Calculated properties

compound  space group  system  functional  result  experimental value
P4<sub>2</sub>/mnm CrO<sub>2</sub>(100)/Im-3m Cr(100) stack  -  -  r2SCAN+rVV10  work of separation W<sub>sep</sub> 3.60 J/m²; shortest interfacial contact distance 1.80 angstrom; work function of CrO<sub>2</sub> minus that of Cr 2.62 eV  -
La<sub>2</sub>IrIn  Cmcm  -  r2SCAN meta-GGA  modulus of rigidity 22.5 GPa; Young's modulus (Y) 59.5 GPa; Poisson's ratio (μ) 0.32; theoretical density 8.35 g/cm³; B 55.6 GPa; Ranganathan–Ostoja-Starzewski anisotropy index 0.13  -
CaSn(PO<sub>4</sub>)<sub>2</sub>  C2/c  -  r2SCAN meta-GGA  ε<sub>s</sub> 8.8  -
SnSi<sub>3</sub>  Cm  -  HSE06 hybrid DFT  ΔH<sub>mix</sub> from the Cmcm end members Si and Sn 101.7 meV atom⁻¹  -
Bi<sub>3</sub>Sb<sub>2</sub>  Cm  -  r2SCAN+rVV10  density of states at the Fermi level 0.031 per eV per atom  -
Sc<sub>2</sub>RhPuO<sub>8</sub>  Cmmm  -  r2SCAN meta-GGA  energy above the ground-state hull 94 meV atom⁻¹; cohesive energy of the solid 5.94 eV atom⁻¹; theoretical density 6.42 g/cm³  -
YPd3  P63/mmc  -  r2SCAN meta-GGA  interband ε<sub>2</sub> at 0.5 eV 35; interband ε<sub>2</sub> at 0.75 eV 25; interband ε<sub>2</sub> at 1 eV 22; interband ε<sub>2</sub> at 1.25 eV 20; interband ε<sub>2</sub> at 1.5 eV 16; interband ε<sub>2</sub> at 2 eV 16  -
La8FeAg2  C2/m  -  r2SCAN meta-GGA  shortest La–Ag bond length 3.05 angstrom; shortest La–Fe bond length 3.13 angstrom  -
GaAl(PO4)2  C2  -  r2SCAN meta-GGA  hole effective mass at 20 degrees from the direction perpendicular to the ab plane 4.3 m_e; hole effective mass along the b axis 4.5 m_e; effective hole mass along a direction 20° from the a axis 7.1 m_e  -
beta-CdTeO<sub>3</sub>  -  -  vdW-DF3-opt2  enthalpy of formation -1.24 eV atom⁻¹  CdTeO3 (amorphous): formation enthalpy -618 kJ/mol
Cu<sub>2</sub>GeS<sub>3</sub>  Imm2  pressurized to 10 GPa  r2SCAN meta-GGA  unit cell dimension a 3.611 angstrom; unit-cell edge length b 10.77 angstrom; lattice constant c 5.123 angstrom; theoretical density 4.933 g/cm³; mean nearest-neighbour distance 2.181 angstrom; shortest bond length from S to its first coordination sphere 2.160 angstrom  Cu2GeS3 (tetragonal) at ambient pressure: density 4.45 g/cm³
NiScPa<sub>2</sub>S<sub>5</sub>  Cmc2<sub>1</sub>  -  HSE06 hybrid DFT  magnitude of the largest Pa magnetic moment within atomic spheres 0.88 μ_B  -
TiFeRh<sub>3</sub>ZnAl<sub>2</sub>  Pmm2  -  r2SCAN meta-GGA  magnetization M 0.00 Bohr magnetons per atom  -
Ti<sub>2</sub>Ta<sub>4</sub>Al<sub>3</sub>C<sub>3</sub>  C2/c  -  r2SCAN meta-GGA  ρ × λ (worst axis) 32.7 ×10⁻¹⁶ Ω m²  -
La<sub>2</sub>Ni<sub>4</sub>Zn<sub>5</sub>  Fmmm  -  r2SCAN meta-GGA  shortest Ni–Zn bond length 2.44 angstrom; shortest La–Ni bond length 2.95 angstrom  -
Rb<sub>2</sub>KIF<sub>6</sub>  P-1  -  r2SCAN meta-GGA  effective mass m<sub>n</sub>* for electrons 8° away from the a axis 1.6 m_e; effective electron mass along a direction 14° from [010] 4.3 m_e; conduction-band effective mass at 9° from the normal to the (001) plane 7.9 m_e  -